Computed values

| Formula | Space group | Case | Method | Remark | Calculated band gap [eV] | experiment |
|---|---|---|---|---|---|---|
| K2SF2Cl4 | I4/mmm, #139 | - | MN15-L | - | 2.07 | - |
| Ti5Se8 (titanium selenide) | C2/m, #12 | - | HSE06 | - | 0.37 | - |
| NiAlP (nickel aluminum phosphide) | F-43m, #216 | - | PBEsol+DMFT | - | 0.00 | - |
| Ba2Nb5O9 | P4/mmm | +1.5% biaxial strain in the (100) plane | HSE06 | - | 0.00 | - |
| rock-salt CaO | - | structure relaxed at the r²SCAN level | LC-ωPBE | - | 10.79 | band gap 7.0 eV |
| Na4ScPu3S8 | R-3m | - | HSE06 | - | 2.12 | - |
| Rb2Ba(CO3)2 | R-3m | - | HSE06 | - | 5.35 | - |
| Li2CdSnS4 (lithium cadmium tin sulfide) | Pmn2_1, #31 | - | HSE06 | - | 3.10 | optical gap 3.26 eV (diffuse-reflectance spectroscopy) |
| TaMo | C2/m | (010) surface, 6.8 Å film | HISS+SOC | - | 0.00 | - |
| La5RuSn2 | - | (010) film, about 12 Å thick (on the ordered crystal's own axes), with Lu for the outermost La | HSE06 | - | 0.00 | - |
| AuC2N3 | Cmcm, #63 | -2.4% equibiaxial strain in (001) | DD-RSH-CAM | doubtful: the step to a band edge, which was taken from another method's bands, may not hold here | 4.30 | - |
| Cs2LiPuBr6 (cesium lithium plutonium bromide) | P-3m1, #164 | - | HSE06 | - | 3.53 | - |
| La2Pd5Sn2 | P4/mmm | - | r²SCAN | - | 0.00 | - |
| CsMnRhCl6 (cesium manganese rhodium chloride) | P312, #149 | - | HSE06 | - | 3.25 | - |
| Li3NdBi2S6 (lithium neodymium bismuth sulfide) | C2/m, #12 | - | HSE06 | 4f levels left out | 2.72 | - |
| LiCaCl3 (lithium calcium chloride) | R3c, #161 | - | MN12-SX | - | 6.65 | - |